Computed values

r2SCAN+DMFT at 600 K with a U on the anions, paramagnetic, at long wavelengths predicts that LaVO3 in Pnma (double counting: following, bands: r2scan, kelvin: 600, wavelength: 633) has a DMFT refractive index n in the long-wavelength limit of 2.06.